Simulation summary

compound, space group, theory, remark, result
Ag₅OF₄, I4/m, r²SCAN, -, mean-field critical temperature 208 K; Weiss temperature θW 208 K; magnon band width 224 meV
aluminum titanium bromide Al₂TiBr₈, Pnnm, r2SCAN+U+rVV10, -, mean-field critical temperature 6.0 K; Weiss temperature θW -5.7 K; magnon band width 1.6 meV; maximum magnon velocity v_max 1.5 km/s
calcium iron oxide CaFe₃O₅, Cmcm, r²SCAN, -, mean-field critical temperature 620 K; Weiss temperature θW -450 K; magnon band width 100 meV; maximum magnon velocity v_max 23 km/s; slowest spin-wave velocity vsw 10 km/s
FeHgHF₆, P1, r2SCAN+U, "Some of its fitted couplings may be false, so none of these values can be relied on", mean-field critical temperature 14 K; Weiss temperature θW -18 K; magnon band width 1.9 meV; maximum magnon velocity v_max 1.1 km/s; slowest spin-wave velocity vsw 0.14 km/s
BaTiF5, C2/c, r2SCAN+U, -, mean-field critical temperature 6.3 K; Weiss temperature θW -6.0 K
Na₂CaMnAl₂P₂O₁₀H₂F₄, P1̄, r2SCAN+U, -, mean-field critical temperature 5.4 K; Weiss temperature θW -5.4 K; magnon band width 0.56 meV; maximum magnon velocity v_max 0.46 km/s; slowest spin-wave velocity vsw 0.02 km/s
strontium rhodium oxide Sr₆Rh₅O₁₅, R32, r²SCAN, -, mean-field critical temperature 193 K; Weiss temperature θW 37 K
scandium tin nitride Sc₉Sn₃N₂, P3̄m1, r²SCAN, -, mean-field critical temperature 340 K; Weiss temperature θW 340 K
MoNi4Pt3, Immm, r²SCAN, -, mean-field critical temperature 351 K; Weiss temperature θW 351 K
chromium molybdenum oxide CrMoO₄, Cmmm, r2SCAN+U, -, mean-field critical temperature 273 K; magnon band width 170 meV
lithium barium niobium oxide LiBa₅Nb₄O₁₅, R3̄m, r²SCAN, -, mean-field critical temperature 328 K; Weiss temperature θW 328 K
Ti₂I₃Br₃, P6̄2m, r2SCAN+U+rVV10, -, mean-field critical temperature 544 K; Weiss temperature θW -589 K; magnon band width 266 meV; maximum magnon velocity v_max 130 km/s
chromium sulfide Cr₂S₃, P2₁/m, r²SCAN, -, mean-field critical temperature 322 K; magnon band width 84 meV
barium nickel titanium sulfide BaNiTiS₃, Cmcm, r²SCAN, -, mean-field critical temperature 58 K; Weiss temperature θW 8.5 K; magnon band width 218 meV
cobalt iridium telluride CoIr₂Te₆, C2/m, r²SCAN, -, mean-field critical temperature 187 K; Weiss temperature θW 187 K
potassium manganese fluoride K₂MnF₆, Fm3̄m, r2SCAN+U, -, mean-field critical temperature 0.84 K; Weiss temperature θW -2.5 K; magnon band width 0.29 meV; maximum magnon velocity v_max 0.18 km/s
ZrVO4, I41/a, r2SCAN+U, -, mean-field critical temperature 21 K; Weiss temperature θW 21 K
Sc4Mg3Pt, P4/mmm, r²SCAN, -, mean-field critical temperature 86 K; Weiss temperature θW 73 K; magnon band width 240 meV
manganese hafnium fluoride Mn₂HfF₈, C2/m, r2SCAN+U, -, mean-field critical temperature 22 K; Weiss temperature θW -9.3 K; magnon band width 2.8 meV; maximum magnon velocity v_max 0.92 km/s
Sc-Al-Sn compound Sc₆AlSn₂, P6̄2m, r²SCAN, -, mean-field critical temperature 781 K; Weiss temperature θW 778 K; magnon band width 783 meV
BaCrP₂O₈, P3̄, r2SCAN+U, -, mean-field critical temperature 33 K; Weiss temperature θW 32 K
calcium chromium nitride Ca₂CrN₂, C2/m, r²SCAN, -, mean-field critical temperature 403 K; magnon band width 161 meV; maximum magnon velocity v_max 45 km/s
MgCuP₂O₇, P1̄, r2SCAN+U, -, mean-field critical temperature 21 K; Weiss temperature θW -22 K
francium manganese sulfide Fr₂MnS₂, Ibam, r²SCAN, -, mean-field critical temperature 608 K; Weiss temperature θW -632 K; magnon band width 64 meV; maximum magnon velocity v_max 31 km/s